{"formula": "VF4 (vanadium tetrafluoride)", "sg": "P2_1/c", "xc": "r2SCAN+U+rVV10", "rms vibrational amplitude of vanadium along a single axis at T = 298 K [Å]": 0.093, "rms vibrational amplitude of fluorine along a single axis at T = 298 K [Å]": 0.130}
{"formula": "rubidium lithium mercury fluoride (RbLiHgF6)", "sg": "P312", "xc": "DFT-HSE06", "near-Fermi-level density of states (DOS, window half-width ≈ 0.4 eV) [states/eV per atom]": 0.563}
{"formula": "barium bismuth oxide (Ba3Bi2O6)", "sg": "P-1", "case": "electrons in the conduction band", "xc": "HSE06 + spin-orbit coupling", "(PF/τ)_max (300 K) [×10¹⁰ W/(m K² s)]": 5.3, "(PF/τ)_max (600 K) [×10¹⁰ W/(m K² s)]": 4.9, "(PF/τ)_max (900 K) [×10¹⁰ W/(m K² s)]": 5.3}
{"formula": "RbLi2I2Br", "sg": "Imm2", "xc": "r2SCAN+rVV10", "shear modulus μ [GPa]": 5, "E [GPa]": 14}
{"formula": "LaAs2", "sg": "P21/c", "case": "N on As's site, site 4e at 0.46 0.15 0.67, in the growth that favours it most", "xc": "r2SCAN+rVV10 with HSE06 band edges", "formation energy in the 0 charge state with the Fermi level at the valence band maximum [eV]": 2.54, "formation energy in the -2 charge state with the Fermi level at the valence band maximum [eV]": 3.37}
{"formula": "silver gallium aluminum sulfide (AgGaAl4S8)", "sg": "P-42m", "xc": "DFT-r2SCAN", "compression modulus [GPa]": 44}
{"formula": "Bi3SbSe6", "sg": "P2_1/m", "xc": "r2SCAN+rVV10", "volume [A^3/atom]": 29.2}
{"formula": "intermetallic BaNiGa3", "sg": "I4mm", "xc": "DFT-r2SCAN", "nearest-neighbour bond length d(Ni–Ga) [Å]": 2.48, "nearest-neighbour bond length d(Ba–Ga) [Å]": 3.31}
{"formula": "scandium iron iridium boride (Sc2FeIr5B2)", "sg": "P4/mbm", "xc": "DFT-r2SCAN", "average Sc Bader charge [e]": 1.68, "average Fe Bader charge [e]": 0.75, "average Ir Bader charge [e]": -0.85, "average B Bader charge [e]": 0.06}
{"formula": "tetradymite-type Sb2Te2Se", "sg": "R-3m", "xc": "HSEsol", "unit-cell parameter a [Å]": 4.162, "cell length c [Å]": 29.976, "experimental value": "a = 4.188, c = 29.937 Å (tetradymite type)"}
{"formula": "CsZnSbSe3", "sg": "P2_1/m", "xc": "r2SCAN+rVV10", "average Cs Bader charge [e]": 0.80, "average Zn Bader charge [e]": 0.78, "average Sb Bader charge [e]": 1.07, "average Se Bader charge [e]": -0.88}
{"formula": "intermetallic WCo2Ni", "sg": "I4/mmm", "xc": "DFT-r2SCAN", "fractional change in magnetic moment per fractional change in volume": 5.42, "K [GPa]": 212}